According to DFT (PBEsol), sodium calcium copper antimonide (NaCaCu$_2$Sb$_4$) in P4mm, #99 has a cell volume V of 184.2 Å³, a number of atoms in the cell of 8 and a volume per atom of 23.03 Å³.

According to r2SCAN meta-GGA, C15 LaIr$_2$ has a unit cell volume of 457.9 Å³ and a number of atoms in the cell of 24.

At the r2SCAN+rVV10 level, CrSeI in P3m1 shows a cell volume of 77.31 Å³ and a number of formula units Z of 1.

According to HSE06+D3, SbOI in P4/nmm, #129 has a conventional cell volume of 139.6 Å³ and a number of formula units Z of 2.

At the PET-OMat-S+D3(BJ) (machine-learned potential) level, sulvanite-type Cu$_3$NbS$_4$ shows a conventional cell volume of 156.5 Å³, a number of formula units Z of 1 and a volume per atom of 19.56 Å³.

According to r2SCAN meta-GGA, Ga$_5$Si$_{11}$As$_4$ in P$\bar{4}$m2, #115 has a unit cell volume (20 atoms) of 426.4 Å³ and a volume per atom of 21.32 Å³.

According to DFT (PBEsol), the Ba-Ag compound Ba$_2$Ag in Pnma, #62 has a volume of the unit cell (Z = 4) of 523.1 Å³ and a volume per atom of 43.60 Å³.

According to optB88-vdW, ZnPbF6 in R-3 has a volume of the unit cell (hexagonal axes, Z = 3) of 327.2 Å³.

At the DFT (PBEsol) level, manganese vanadium platinum carbide (Mn$_4$VPtC$_2$) in Immm, #71 shows a unit cell volume (Z = 2) of 158.2 Å³.

At the r2SCAN meta-GGA level, PtTl2F6 in P-3m1 shows a volume of the unit cell of 145.4 Å³ and a number of formula units Z of 1.

According to DFT (PBEsol), In$_5$N$_2$Sb$_2$As in C2, #5 has a unit cell volume of 480.8 Å³ and a number of atoms in the cell of 20.

According to r2SCAN meta-GGA, Sr$_2$Ca$_2$Sb$_2$Te in I4/mmm, #139 has a unit cell volume (14 atoms) of 546.1 Å³ and a volume per atom of 39.01 Å³.

According to r2SCAN meta-GGA, AgSbTeSe in R3m, #160 has a cell volume (hexagonal axes) of 312.1 Å³ and a number of formula units Z of 3.

At the r2SCAN meta-GGA level, MgRu2OsGeSi3 in P-1 shows a cell volume of 231.4 Å³ and a number of formula units Z of 2.

According to r2SCAN+rVV10, KHCO$_3$ in P2$_1$/c, #14 has a unit cell volume (Z = 4) of 291.4 Å³.

According to MACE-MPA-0 (machine-learned potential), LaRuBN in P4/nmm, #129 has a unit-cell volume (8 atoms) of 112.6 Å³.

According to DFT (PBE), thulium nickel boride (Tm$_3$Ni$_{13}$B$_2$) in P6/mmm, #191 has a cell volume (18 atoms) of 225.7 Å³.

According to N12, the Pd-Cd-In compound Pd$_2$Cd$_3$In$_3$ in Amm2, #38 (remark: doubtful: it relaxed to a cell whose proportions differ from the given one's by over 8%) has a volume of the unit cell of 321.9 Å³ and a number of atoms in the cell of 16.

At the rSCAN level, tin telluride (SnTe$_2$) in Pa$\bar{3}$, #205 shows a unit cell volume (Z = 4) of 440.2 Å³ and a volume per atom of 36.69 Å³.

At the GAM level, Hf2MnCdC in P4/mmm (remark: doubtful: a missing or small moment may come from starting with too little spin, or none) shows a unit-cell volume of 79.24 Å³, a number of formula units Z of 1 and a volume per atom of 15.85 Å³.

At the DFT (PBEsol) level, NaCaSbCl$_6$ in P312, #149 shows a unit cell volume (9 atoms) of 247.6 Å³.

According to SevenNet-l3i5 (machine-learned potential), Ca3Ga3Si2NbO14 in P321 has a volume of the conventional unit cell of 294.2 Å³ and a number of atoms in the cell of 23.

According to r2SCAN meta-GGA, platinum beryllium germanide (Pt$_2$BeGe) in Fm$\bar{3}$m, #225 has a unit cell volume (16 atoms) of 217.7 Å³.

At the PET-OMat-S (machine-learned potential) level, BaCa2Cu2Ga2 in R-3m shows a unit-cell volume (hexagonal axes) of 558.4 Å³ and a number of atoms in the cell of 21.

According to r2SCAN+rVV10, BaPdP$_2$O$_7$ in Pnma, #62 has a cell volume of 618.6 Å³, a number of atoms in the cell of 44 and a volume per atom of 14.06 Å³.

According to r2SCAN meta-GGA, kesterite Cu$_2$ZnSnS$_4$ has a unit-cell volume of 317.0 Å³ and a number of formula units Z of 2.

At the r2SCAN meta-GGA level, ZrSiAs2 in Pm shows a cell volume (Z = 1) of 74.68 Å³ and a volume per atom of 18.67 Å³.

At the r2SCAN meta-GGA level, Ba2OBr2 in Ibam shows a cell volume of 635.8 Å³, a number of atoms in the cell of 20 and a volume per atom of 31.79 Å³.

At the DFT (PBEsol) level, hafnium tantalum niobium nitride (HfTa$_2$NbN$_4$) in P3m1, #156 shows a cell volume V (Z = 1) of 85.18 Å³ and a volume per atom of 10.65 Å³.

At the r2SCAN meta-GGA level, silver niobium oxide (Ag$_2$Nb$_4$O$_{11}$) in Cc, #9 shows a volume of the conventional unit cell of 833.0 Å³, a number of formula units Z of 4 and a volume per atom of 12.25 Å³.

According to DFT-LDA, delta2-MoN has a unit cell volume (Z = 2) of 38.45 Å³ and a volume per atom of 9.612 Å³.

At the HSE06 hybrid DFT level, ZrNb(PO$_4$)$_3$ in R3c, #161 shows a cell volume V (hexagonal axes) of 1508 Å³, a number of atoms in the cell of 102 and a volume per atom of 14.78 Å³.